DFT results

We ran r2SCAN+U+rVV10 on FeRu2(CO)6Cl6·8H2O [P-1, No. 2] and found that its TCW is -0.67 K. We ran r2SCAN+U on FeTaNbO6 [P42nm] and found that its separation of the two highest valence bands in the VBM spin channel is 0.00 eV. We ran r²SCAN on Ti2V5W5 [P3m1] and found that its DOS(EF) is 0.82 per eV per atom. When Ba8Sb5S [I-4, No. 82] is calculated with r2SCAN+rVV10, the ρ × λ (worst axis) is 63.1 ×10⁻¹⁶ Ω m². We ran r2SCAN+SOC on SnHg2ZnTe4 [P3m1] and found that its enthalpy of formation is -0.21 eV/atom. We ran r2SCAN+rVV10 on (N2H5)(H2PO4) [P212121] and found that its n(H 1s) per atom summed over filled states is 0.4 and its occupied H 1s band center relative to the valence band maximum is -6.56 eV. When Sc5TiZn6(100) [Cmmm, No. 65] (outermost layer Sc5TiZn6, subsurface Sc5TiZn6) is calculated with r²SCAN, the γ_surf is 1.42 J m⁻². We ran GGA-PBEsol on Nb3CrC4 [Pm-3m] (+2% biaxial strain in the (001) plane) and found that its lowest optical-branch frequency at the BZ center (negative for an imaginary mode) is 152.7 1/cm. When BaBi6O4(AsO4)4 [P-1] is calculated with r²SCAN, the hole effective mass at 13° from the a axis is 3.3 m_0, the effective mass of holes at 8° to the ac-plane normal is 7.5 m_0 and the m* of holes at 10° from the c-axis is 9.3 m_0. When VNi6Al3 [P21/m] is calculated with r²SCAN, the calculated VBM–CBM gap is 0.00 eV. We ran r²SCAN on Ti2Pd/3C-SiC (001) and found that its specific interfacial energy is 0.90 J m⁻². We ran r2SCAN+rVV10 on YMgInCl6 [P-31c] and found that its density-of-states mass of conduction electrons is 7.2 m_0, its Nc at 300 K is 4.9e+20 cm^-3, its energy difference between the first and second conduction bands is 0.00 eV, its effective mass of a hole (m*h) is 1.0 m_0, its density-of-states mass md* for holes is 1.0 m_0 and its Nv at 300 K is 2.6e+19 cm^-3.